Crystal, Space group, Theory, Drude plasma frequency for light polarized along c [eV], ⟨ρλ⟩ (orientational average) [10⁻¹⁶ Ω m²], Basal-plane resistivity scaling figure of merit (ρ0λ) [10⁻¹⁶ Ω m²], c-axis resistivity scaling figure of merit (ρ0λ) [10⁻¹⁶ Ω m²]
AuRh, P-6m2, PBEsol, 5.961, 6.163, 6.555, 5.504